Computed values

## Ga2YN3 (No. 119)
PET-OMAD-S (machine-learned potential) results
minimum optical phonon frequency ω_min at the Γ point (imaginary modes negative): 120.0 cm^-1

## fluorite-type SrCl2, +3% biaxial strain in the (001) plane, other dimensions held
GGA-PBEsol results
minimum optical phonon frequency ω_min at the Γ point (imaginary modes negative): 121.0 cm^-1

## ScPd3 (Pm-3m), on the lattice of TiPd3
DFT-LDA results
minimum optical phonon frequency ω_min at the Γ point (imaginary modes negative): 162.1 cm^-1

## L12 ScGa3 (Pm-3m), -2.25% biaxial strain in the (111) plane
GGA-PBEsol results
minimum optical phonon frequency ω_min at the Γ point (imaginary modes negative): 130.8 cm^-1
phonon resistivity ρ_ph perpendicular to c at T = 300 K: 11.71 μΩ-cm
phonon contribution to the c-axis resistivity at 300 K: 10.98 μΩ-cm
mean free path of electrons at 300 K: 9.384 nm

## ordered Cd0.5Zn0.5Se (No. 115), at 4 GPa
GGA-PBEsol results
minimum optical phonon frequency ω_min at the Γ point (imaginary modes negative): 41.99 cm^-1
lattice thermal conductivity at 300 K, averaged over x, y and z: 5.053 W m-1 K-1
lattice thermal conductivity κ_⊥ (normal to c) at 300 K: 5.284 W m-1 K-1
phonon thermal conductivity along the c-axis at 300 K: 4.590 W m-1 K-1
average lattice thermal conductivity of the isotopically pure crystal at 300 K: 5.148 W m-1 K-1

## K2PdF4 (No. 123)
PET-MAD-S 1.6 (machine-learned potential) results
minimum optical phonon frequency ω_min at the Γ point (imaginary modes negative): 112.5 cm^-1

## half-Heusler LiMgP
PET-OMat-S+D3(BJ) (machine-learned potential) results
minimum optical phonon frequency ω_min at the Γ point (imaginary modes negative): 322.1 cm^-1
lattice thermal conductivity at 300 K, averaged over x, y and z: 12.02 W m-1 K-1
average lattice thermal conductivity of the isotopically pure crystal at 300 K: 12.44 W m-1 K-1

## Ga4N3Sb (No. 38)
GFN1-xTB (tight binding) results
minimum optical phonon frequency ω_min at the Γ point (imaginary modes negative): 38.97 cm^-1

## Ni3Cu3Sn2 (No. 187)
r²SCAN results
minimum optical phonon frequency ω_min at the Γ point (imaginary modes negative): 92.13 cm^-1

## β-MoB (No. 63)
r²SCAN results
minimum optical phonon frequency ω_min at the Γ point (imaginary modes negative): 203.1 cm^-1

## TaNb2 (No. 139)
GGA-PBE results
minimum optical phonon frequency ω_min at the Γ point (imaginary modes negative): 148.2 cm^-1

## rutile MgF2 (P42/mnm), at 6 GPa
GGA-PBEsol results
minimum optical phonon frequency ω_min at the Γ point (imaginary modes negative): 47.37 cm^-1
lattice thermal conductivity at 300 K, averaged over x, y and z: 21.14 W m-1 K-1
lattice thermal conductivity κ_⊥ (normal to c) at 300 K: 17.55 W m-1 K-1
phonon thermal conductivity along the c-axis at 300 K: 28.33 W m-1 K-1
average lattice thermal conductivity of the isotopically pure crystal at 300 K: 21.41 W m-1 K-1
experiment: MgF2 (P42/mnm) at ambient pressure: thermal conductivity = 14.7 W/(m K) (ceramic, 300 K, hot pressed), thermal conductivity = 21 W/(m K) (single crystal, in the basal plane), thermal conductivity = 0.21 W/(cm K) (single crystal, along c, at 273 or 293 K)

## ZnIn2 (Fm-3m)
WC results
minimum optical phonon frequency ω_min at the Γ point (imaginary modes negative): 102.8 cm^-1

## TaSiC2 (R3m)
r²SCAN results
minimum optical phonon frequency ω_min at the Γ point (imaginary modes negative): 152.6 cm^-1

## ordered ZnS0.5Se0.5 (No. 156)
SevenNet-0 (machine-learned potential) results
minimum optical phonon frequency ω_min at the Γ point (imaginary modes negative): 67.57 cm^-1

## RuCuNb2 (No. 123)
GGA-PBEsol results
minimum optical phonon frequency ω_min at the Γ point (imaginary modes negative): 118.0 cm^-1